DFT results

wakefieldite (YVO4)
functional: LDA
conventional cell volume (24 atoms): 305.7 Å³

NaCrF6 [Pnma]
functional: r2SCAN+U+rVV10
conventional cell volume (Z = 4): 403.2 Å³

Pb4SrTe5 [R-3m]
functional: PET-MAD-S 1.6 (machine-learned potential)
conventional cell volume (hexagonal axes): 1066 Å³
number of atoms in the cell: 30

Pt2Si [P4/nmm]
functional: r2SCAN
conventional cell volume (Z = 2): 90.21 Å³